{"compound": "rhombohedral VZrHfS6", "space_group": "R3", "method": "PBEsol+SOC", "density of states within about 0.2 eV of the Fermi level [states/eV per atom]": 0.530, "largest spin moment on one atom [μB]": 1.038, "largest orbital moment on one atom, in size [μB]": 0.018}
{"compound": "monoclinic SnSi4C", "space_group": "Cm", "system": "neutral tin vacancy defect (next to 4 Si), calculated in a cell of 36 atoms", "method": "HSE06 hybrid DFT", "density of states within about 0.4 eV of the Fermi level [states/eV per atom]": 0.181}
{"compound": "rhombohedral CaTl3Na3I8", "space_group": "R-3m", "method": "r²SCAN+rVV10", "mean phonon frequency (Na) [cm-1]": 128, "mean phonon frequency (Tl) [cm-1]": 42, "mean phonon frequency (Ca) [cm-1]": 156, "mean phonon frequency (I) [cm-1]": 62}
{"compound": "alpha-Al2O3", "space_group": "R-3c", "system": "interstitial Al, in the growth that favours it most", "method": "r²SCAN with HSE06 band edges", "remark": "further charges may be stable", "formation energy with Fermi level in mid gap [eV]": 2.94}
{"compound": "monoclinic Np2Tl3NaS6", "space_group": "C2/m", "system": "Mössbauer signal from 237Np nuclei", "method": "r²SCAN+rVV10", "isomer shift against NpAl2 (Np) [mm/s]": -3}
{"compound": "orthorhombic TlZr5", "space_group": "Cmmm", "system": "biaxial ε∥ = +2.4%, (010) plane", "method": "DFT (PBEsol)", "calculated band gap [eV]": 0.00}
{"compound": "orthorhombic Ir2Si", "space_group": "Pnma", "method": "HSE06 hybrid DFT", "density of states within about 0.4 eV of the Fermi level [states/eV per atom]": 0.336}
{"compound": "tetragonal ZnNiCo2", "space_group": "P4mm", "method": "r2SCAN meta-GGA", "permittivity at 633 nm (ε1)": -12, "permittivity at 633 nm (ε2)": 20}
{"compound": "rhombohedral Zn15Ag2Sc2", "space_group": "R-3m", "method": "r2SCAN meta-GGA", "mean Bader basin volume (Sc) [Å³]": 12.9, "mean Bader basin volume (Ag) [Å³]": 18.8, "mean Bader basin volume (Zn) [Å³]": 15.1}
{"compound": "orthorhombic Nb2BaO6", "space_group": "Pbam", "system": "negative charge carriers (e⁻)", "method": "HSE06 + SOC", "Seebeck coefficient at 600 K (doping 1e+18 per cm³) [μV/K]": -680, "Seebeck coefficient at 600 K (doping 1e+19 per cm³) [μV/K]": -482, "Seebeck coefficient at 600 K (doping 1e+20 per cm³) [μV/K]": -290, "Seebeck coefficient at 600 K (doping 1e+21 per cm³) [μV/K]": -134}
{"compound": "monoclinic MgCu2SiSe3S", "space_group": "Cm", "method": "GW (G0W0 from r²SCAN)", "quasiparticle weight at valence top": 0.72, "quasiparticle weight at conduction bottom": 0.79}
{"compound": "rhombohedral FeTlH6", "space_group": "R-3", "method": "DFT (PBEsol)", "remark": "not the ground state", "volume [Å³ per atom]": 8.3}